[DFT (r2SCAN)] (100)-oriented N1 Sc2 surface (Fd-3m): vacuum work function = 2.9 eV
[DFT (r2SCAN)] (010)-oriented B4 Mo1 Y1 surface (Pbam), top layer B, then B and Y: vacuum work function = 4.3 eV
[r2SCAN+D3(BJ)-ATM] (11-20)-oriented C2 Ga1 S1 Ti4 surface (P-6m2), 6.2 Å film: vacuum work function = 3.4 eV
[DFT (r2SCAN)] (0001)-oriented Cu2 La1 surface (P6/mmm), top layer La, then 2 Cu: vacuum work function = 2.8 eV
[DFT (r2SCAN)] (100)-oriented La1 O1 Sn1 surface (P4/nmm), top layer half a plane of La1 O1 Sn1, then La1 O1 Sn1: vacuum work function = 2.9 eV
[DFT (r2SCAN)] (121)-oriented Au4 Mn1 surface (I4/m), top layer Au4 Mn1, then Au4 Mn1: vacuum work function = 4.9 eV
[DFT (r2SCAN)] (001)-oriented Ti3 W1 surface (P2_1/m): vacuum work function = 3.2 eV
[DFT (r2SCAN)] (110)-oriented Al1 Zr8 surface (I4/mmm): vacuum work function = 3.9 eV